Computed values

With r²SCAN, we obtain for tetragonal PaPS (space group #139) an energy above the convex hull of 15 meV/atom, an E_coh per atom of 5.77 eV/atom, an electronic density of states at the Fermi level N(E_F) of 0.93 per eV per atom, a band-structure Sommerfeld coefficient γ_band of 6.57 mJ/(mol K²), a ρ of 8.37 g cm⁻³ and a SOC-corrected formation energy of -1.543 eV/atom.

Calculations on tetragonal Sn5AuSb4 (space group #139) with r²SCAN+rVV10 yield an energy above the convex hull of 49 meV/atom, an E_coh per atom of 3.23 eV/atom, an electronic density of states at the Fermi level N(E_F) of 0.46 per eV per atom, a band-structure Sommerfeld coefficient γ_band of 10.8 mJ/(mol K²), a ρ of 7.78 g cm⁻³ and a SOC-corrected formation energy of 0.008 eV/atom.

Calculations on orthorhombic AlAg6Mg5 (space group #71) with r²SCAN yield an energy above the convex hull of 0.0 meV/atom, an E_coh per atom of 2.64 eV/atom, an electronic density of states at the Fermi level N(E_F) of 0.26 per eV per atom, a band-structure Sommerfeld coefficient γ_band of 7.2 mJ/(mol K²) and a ρ of 6.25 g cm⁻³.

With r²SCAN, we obtain for orthorhombic Al12NiFe (space group #38) an energy above the convex hull of 52 meV/atom, an E_coh per atom of 3.88 eV/atom, an electronic density of states at the Fermi level N(E_F) of 0.43 per eV per atom, a band-structure Sommerfeld coefficient γ_band of 14.1 mJ/(mol K²) and a ρ of 3.52 g cm⁻³.

With r²SCAN, we obtain for rhombohedral Pt9SrBa2 (space group #166) an energy above the convex hull of 26 meV/atom, an E_coh per atom of 5.46 eV/atom, an electronic density of states at the Fermi level N(E_F) of 0.58 per eV per atom, a band-structure Sommerfeld coefficient γ_band of 16.3 mJ/(mol K²), a ρ of 14.64 g cm⁻³ and a SOC-corrected formation energy of -0.676 eV/atom.

With r²SCAN+rVV10, we obtain for monoclinic Y6CN2 (space group #12) an energy above the convex hull of 40 meV/atom, an E_coh per atom of 5.83 eV/atom, an electronic density of states at the Fermi level N(E_F) of 0.47 per eV per atom, a band-structure Sommerfeld coefficient γ_band of 10.08 mJ/(mol K²) and a ρ of 4.89 g cm⁻³.

Calculations on YMgGa4 (space group Immm) with r²SCAN yield an energy above the convex hull of 28 meV/atom, an E_coh per atom of 3.30 eV/atom, an electronic density of states at the Fermi level N(E_F) of 0.30 per eV per atom, a band-structure Sommerfeld coefficient γ_band of 4.26 mJ/(mol K²) and a ρ of 5.68 g cm⁻³.

Calculations on tetragonal CoAg2F6 (space group #136) with r²SCAN yield an energy above the convex hull of 21 meV/atom, an E_coh per atom of 3.42 eV/atom, an electronic density of states at the Fermi level N(E_F) of 0.37 per eV per atom, a band-structure Sommerfeld coefficient γ_band of 7.83 mJ/(mol K²) and a ρ of 5.18 g cm⁻³.

With r²SCAN, we obtain for tetragonal AgRuAs (space group #129) an energy above the convex hull of 83 meV/atom, an E_coh per atom of 4.15 eV/atom, an electronic density of states at the Fermi level N(E_F) of 0.21 per eV per atom, a band-structure Sommerfeld coefficient γ_band of 1.50 mJ/(mol K²) and a ρ of 9.27 g cm⁻³.

With r²SCAN, we obtain for Y5NiIr4 (space group P4/mmm) an energy above the convex hull of 45 meV/atom, an E_coh per atom of 6.13 eV/atom, an electronic density of states at the Fermi level N(E_F) of 0.44 per eV per atom, a band-structure Sommerfeld coefficient γ_band of 10.4 mJ/(mol K²), a ρ of 10.68 g cm⁻³ and a SOC-corrected formation energy of -0.739 eV/atom.

With r²SCAN, we obtain for orthorhombic VNbB2 (space group #38) an energy above the convex hull of 51 meV/atom, an E_coh per atom of 6.70 eV/atom, an electronic density of states at the Fermi level N(E_F) of 0.27 per eV per atom, a band-structure Sommerfeld coefficient γ_band of 2.56 mJ/(mol K²) and a ρ of 6.69 g cm⁻³.

With r²SCAN, we obtain for monoclinic Au2SbP2 (space group #12) an energy above the convex hull of 0.0 meV/atom, an E_coh per atom of 3.37 eV/atom, an electronic density of states at the Fermi level N(E_F) of 0.019 per eV per atom, a band-structure Sommerfeld coefficient γ_band of 0.20 mJ/(mol K²), a ρ of 8.91 g cm⁻³ and a SOC-corrected formation energy of -0.135 eV/atom.

With r²SCAN, we obtain for tetragonal GaNi12Sb3 (space group #123) an energy above the convex hull of 21 meV/atom, an E_coh per atom of 4.29 eV/atom, an electronic density of states at the Fermi level N(E_F) of 0.54 per eV per atom, a band-structure Sommerfeld coefficient γ_band of 20.2 mJ/(mol K²), a ρ of 9.71 g cm⁻³ and a SOC-corrected formation energy of -0.141 eV/atom.

Calculations on monoclinic Ag2RhY8 (space group #12) with r²SCAN yield an energy above the convex hull of 43 meV/atom, an E_coh per atom of 4.28 eV/atom, an electronic density of states at the Fermi level N(E_F) of 0.68 per eV per atom, a band-structure Sommerfeld coefficient γ_band of 17.7 mJ/(mol K²) and a ρ of 5.71 g cm⁻³.

Calculations on tetragonal ZnRu5Ta4 (space group #123) with r²SCAN yield an energy above the convex hull of 46 meV/atom, an E_coh per atom of 6.89 eV/atom, an electronic density of states at the Fermi level N(E_F) of 0.62 per eV per atom, a band-structure Sommerfeld coefficient γ_band of 14.5 mJ/(mol K²), a ρ of 14.05 g cm⁻³ and a SOC-corrected formation energy of -0.420 eV/atom.

With r²SCAN, we obtain for orthorhombic Pd9Hf5P7 (space group #38) an energy above the convex hull of 7 meV/atom, an E_coh per atom of 5.34 eV/atom, an electronic density of states at the Fermi level N(E_F) of 0.26 per eV per atom, a band-structure Sommerfeld coefficient γ_band of 12.8 mJ/(mol K²), a ρ of 10.52 g cm⁻³ and a SOC-corrected formation energy of -0.933 eV/atom.

Calculations on La3RuGe (space group Pm) with r²SCAN yield an energy above the convex hull of 31 meV/atom, an E_coh per atom of 4.99 eV/atom, an electronic density of states at the Fermi level N(E_F) of 0.63 per eV per atom, a band-structure Sommerfeld coefficient γ_band of 7.40 mJ/(mol K²) and a ρ of 6.90 g cm⁻³.

Calculations on HoCuAl (space group P-62m) with r²SCAN yield an energy above the convex hull of 0.0 meV/atom, an electronic density of states at the Fermi level N(E_F) of 0.59 per eV per atom, a band-structure Sommerfeld coefficient γ_band of 4.17 mJ/(mol K²) and a ρ of 7.61 g cm⁻³.

Calculations on tetragonal AlNi4Zr2Si3 (space group #115) with r²SCAN yield an energy above the convex hull of 37 meV/atom, an E_coh per atom of 5.57 eV/atom, an electronic density of states at the Fermi level N(E_F) of 0.43 per eV per atom, a band-structure Sommerfeld coefficient γ_band of 10.2 mJ/(mol K²) and a ρ of 6.37 g cm⁻³.

Calculations on tetragonal Sn2NiSrGe (space group #107) with r²SCAN yield an energy above the convex hull of 21 meV/atom, an E_coh per atom of 3.82 eV/atom, an electronic density of states at the Fermi level N(E_F) of 0.31 per eV per atom, a band-structure Sommerfeld coefficient γ_band of 3.60 mJ/(mol K²), a ρ of 6.71 g cm⁻³ and a SOC-corrected formation energy of -0.446 eV/atom.

Calculations on La2Ag4InSn3 (space group P-4m2) with r²SCAN yield an energy above the convex hull of 23 meV/atom, an E_coh per atom of 3.62 eV/atom, an electronic density of states at the Fermi level N(E_F) of 0.36 per eV per atom, a band-structure Sommerfeld coefficient γ_band of 8.6 mJ/(mol K²), a ρ of 8.01 g cm⁻³ and a SOC-corrected formation energy of -0.468 eV/atom.

Calculations on monoclinic Sn4InNi2Y4 (space group #12) with r²SCAN yield an energy above the convex hull of 13 meV/atom, an E_coh per atom of 4.45 eV/atom, an electronic density of states at the Fermi level N(E_F) of 0.39 per eV per atom, a band-structure Sommerfeld coefficient γ_band of 10.0 mJ/(mol K²), a ρ of 6.93 g cm⁻³ and a SOC-corrected formation energy of -0.706 eV/atom.

Calculations on LaPd8Bi2 (space group Immm) with r²SCAN yield an energy above the convex hull of 104 meV/atom, an E_coh per atom of 4.12 eV/atom, an electronic density of states at the Fermi level N(E_F) of 0.41 per eV per atom, a band-structure Sommerfeld coefficient γ_band of 10.7 mJ/(mol K²), a ρ of 11.25 g cm⁻³ and a SOC-corrected formation energy of -0.326 eV/atom.

With r²SCAN, we obtain for monoclinic Zn5Cu2 (space group #15) an energy above the convex hull of 15 meV/atom, an E_coh per atom of 2.25 eV/atom, an electronic density of states at the Fermi level N(E_F) of 0.21 per eV per atom, a band-structure Sommerfeld coefficient γ_band of 3.50 mJ/(mol K²) and a ρ of 8.25 g cm⁻³.

Calculations on hexagonal In3Ba (space group #194) with r²SCAN yield an energy above the convex hull of 78 meV/atom, an E_coh per atom of 2.80 eV/atom, an electronic density of states at the Fermi level N(E_F) of 0.52 per eV per atom, a band-structure Sommerfeld coefficient γ_band of 4.88 mJ/(mol K²) and a ρ of 6.19 g cm⁻³.

With r²SCAN, we obtain for orthorhombic CoSc3 (space group #71) an energy above the convex hull of 35 meV/atom, an E_coh per atom of 4.31 eV/atom, an electronic density of states at the Fermi level N(E_F) of 0.90 per eV per atom, a band-structure Sommerfeld coefficient γ_band of 8.48 mJ/(mol K²) and a ρ of 4.03 g cm⁻³.

Calculations on rhombohedral AgSb2Te4 (space group #166) with r²SCAN+rVV10 yield an energy above the convex hull of 0.0 meV/atom, an E_coh per atom of 2.80 eV/atom, an electronic density of states at the Fermi level N(E_F) of 0.41 per eV per atom, a band-structure Sommerfeld coefficient γ_band of 6.72 mJ/(mol K²), a ρ of 6.84 g cm⁻³ and a SOC-corrected formation energy of -0.106 eV/atom.

With r²SCAN, we obtain for trigonal AlFe8Ta3 (space group #156) an energy above the convex hull of 34 meV/atom, an E_coh per atom of 5.51 eV/atom, an electronic density of states at the Fermi level N(E_F) of 0.58 per eV per atom, a band-structure Sommerfeld coefficient γ_band of 16.4 mJ/(mol K²), a ρ of 10.66 g cm⁻³ and a SOC-corrected formation energy of -0.111 eV/atom.

Calculations on orthorhombic ZnPdNiCa2 (space group #44) with r²SCAN yield an energy above the convex hull of 6 meV/atom, an E_coh per atom of 3.33 eV/atom, an electronic density of states at the Fermi level N(E_F) of 0.45 per eV per atom, a band-structure Sommerfeld coefficient γ_band of 5.30 mJ/(mol K²) and a ρ of 5.14 g cm⁻³.

Calculations on hexagonal La10Si3Sb3 (space group #189) with r²SCAN yield an energy above the convex hull of 62 meV/atom, an E_coh per atom of 4.71 eV/atom, an electronic density of states at the Fermi level N(E_F) of 0.72 per eV per atom, a band-structure Sommerfeld coefficient γ_band of 27.2 mJ/(mol K²), a ρ of 6.00 g cm⁻³ and a SOC-corrected formation energy of -0.898 eV/atom.

Calculations on monoclinic RhGeSb (space group #14) with r²SCAN yield an energy above the convex hull of 89 meV/atom, an E_coh per atom of 4.31 eV/atom, an electronic density of states at the Fermi level N(E_F) of 0.47 per eV per atom, a band-structure Sommerfeld coefficient γ_band of 3.30 mJ/(mol K²), a ρ of 8.26 g cm⁻³ and a SOC-corrected formation energy of -0.354 eV/atom.

With r²SCAN, we obtain for hexagonal SnPtLu (space group #189) an energy above the convex hull of 0.0 meV/atom, an E_coh per atom of 5.55 eV/atom, an electronic density of states at the Fermi level N(E_F) of 0.29 per eV per atom, a band-structure Sommerfeld coefficient γ_band of 2.04 mJ/(mol K²), a ρ of 13.01 g cm⁻³ and a SOC-corrected formation energy of -1.117 eV/atom.